DFT results

| formula | symmetry | functional | result |
|---|---|---|---|
| FrGdZnTe3 | Cmcm | r2SCAN+rVV10 | Gd-projected spin moment magnitude from a calculation with spin-orbit coupling 6.99 Bohr magnetons |
| AmS2Cl2 | C2/m | r2SCAN+rVV10 | Am-projected spin moment magnitude from a calculation with spin-orbit coupling 5.44 Bohr magnetons; S-projected spin moment magnitude from a calculation with spin-orbit coupling 0.18 Bohr magnetons |